DFT (r2SCAN) predicts that trigonal SrIn2WTe6 [No. 164] has a cell volume V (Z = 1) of 328.8 Å³. DFT (PBEsol) gives Mo2WAl3O12 [C2/m] a cell volume V (Z = 2) of 359.5 Å³. hybrid DFT (HSE06) gives Au2ZnSiTe4 [I-42m] a cell volume V (16 atoms) of 470.4 Å³ and a volume per atom of 29.40 Å³. DFT (r2SCAN) gives TiAl3-type InPd3 [I4/mmm] a cell volume V of 127.9 Å³ and a number of formula units Z of 2.